* K$_3$YF$_7$ (Cm, #8): r²SCAN nearest neighbours (Y–F) 2.18 Å, nearest neighbours (K–F) 2.59 Å
* Cs$_3$NaHg$_2$F$_9$ (P-3m1, #164): r²SCAN nearest neighbours (Hg–F) 2.20 Å, nearest neighbours (Na–F) 2.29 Å, nearest neighbours (Cs–F) 3.15 Å
* LiCuMgF6 (P42nm): r²SCAN nearest neighbours (Cu–F) 1.89 Å, nearest neighbours (Mg–F) 1.98 Å, nearest neighbours (Li–F) 2.00 Å
* Y$_2$Ni$_2$Sn (P4/mbm, #127): r²SCAN nearest neighbours (Ni–Ni) 2.45 Å, nearest neighbours (Y–Ni) 2.82 Å, nearest neighbours (Ni–Sn) 2.93 Å
* SrMnNiP$_2$ (I-4m2, #119): r²SCAN nearest neighbours (Mn–P) 2.30 Å, nearest neighbours (Ni–P) 2.30 Å, nearest neighbours (Sr–P) 3.25 Å
* La$_8$PdAu$_2$ (C2/m, #12): r²SCAN nearest neighbours (La–Au) 3.00 Å, nearest neighbours (La–Pd) 3.10 Å
* Zr$_3$BTe (Cmcm, #63): r²SCAN nearest neighbours (Zr–B) 2.38 Å, nearest neighbours (Zr–Te) 2.95 Å
* SrRh$_3$Si$_2$ (Imma, #74): r²SCAN nearest neighbours (Rh–Si) 2.40 Å, nearest neighbours (Sr–Rh) 3.18 Å
* SrCaF$_5$ (P4/mmm, #123): r²SCAN nearest neighbours (Ca–F) 2.37 Å, nearest neighbours (F–F) 2.57 Å, nearest neighbours (Sr–F) 2.57 Å
* Rb$_2$LiAlBi$_2$ (Ibam, #72): r2SCAN+rVV10 nearest neighbours (Al–Bi) 2.82 Å, nearest neighbours (Li–Bi) 3.00 Å, nearest neighbours (Rb–Bi) 3.67 Å
* RbCoPaS$_3$ (Cmcm, #63): r²SCAN nearest neighbours (Co–S) 2.28 Å, nearest neighbours (Pa–S) 2.69 Å, nearest neighbours (Rb–S) 3.32 Å
* Y$_{10}$Au$_3$As$_8$O$_{10}$ (I4, #79): r²SCAN nearest neighbours (Y–O) 2.23 Å, nearest neighbours (As–As) 2.52 Å, nearest neighbours (Au–As) 2.53 Å
* Bi$_{17}$W$_3$O$_{33}$ (P1, #1): r2SCAN+U nearest neighbours (W–O) 1.77 Å, nearest neighbours (Bi–O) 2.07 Å
* YbBe$_2$Si$_2$ (P4/nmm, #129): r²SCAN nearest neighbours (Be–Si) 2.23 Å, nearest neighbours (Yb–Be) 2.94 Å
* MgRuGa$_2$ (Cmcm, #63): r²SCAN nearest neighbours (Ru–Ga) 2.53 Å, nearest neighbours (Mg–Ru) 2.72 Å
* potassium tetrasilicate (K$_2$Si$_4$O$_9$) (P-1, #2): r²SCAN nearest neighbours (Si–O) 1.56 Å, nearest neighbours (K–O) 2.67 Å
* Sr$_3$P$_{14}$ (P2$_1$/c, #14): r²SCAN nearest neighbours (P–P) 2.15 Å, nearest neighbours (Sr–P) 3.16 Å
* Li2InAsS4 (Imma): r²SCAN nearest neighbours (As–S) 2.59 Å, nearest neighbours (In–S) 2.62 Å, nearest neighbours (Li–S) 2.63 Å
* Ba$_3$In$_8$Al$_3$ (C2/m, #12): r²SCAN nearest neighbours (In–Al) 2.81 Å, nearest neighbours (In–In) 3.00 Å, nearest neighbours (Ba–In) 3.48 Å
* Co$_3$Te$_8$ (R-3, #148): r²SCAN nearest neighbours (Co–Te) 2.59 Å
* C8H6Cl2LiN2O5 (P-1): r2SCAN+rVV10 nearest neighbours (O–H) 0.97 Å, nearest neighbours (C–N) 1.16 Å, nearest neighbours (C–O) 1.23 Å, nearest neighbours (C–C) 1.37 Å, nearest neighbours (C–Cl) 1.70 Å, nearest neighbours (Li–O) 1.87 Å
* Rb$_2$IF$_5$ (P-1, #2): r²SCAN nearest neighbours (I–F) 2.03 Å, nearest neighbours (Rb–F) 2.68 Å
* Rb$_5$PSe$_4$Cl$_2$ (Amm2, #38): r2SCAN+rVV10 nearest neighbours (P–Se) 2.20 Å, nearest neighbours (Rb–Cl) 3.26 Å
* tetragonal RbKIn2Cl8 (I-4): r2SCAN+rVV10 nearest neighbours (In–Cl) 2.38 Å, nearest neighbours (K–Cl) 3.20 Å, nearest neighbours (Rb–Cl) 3.26 Å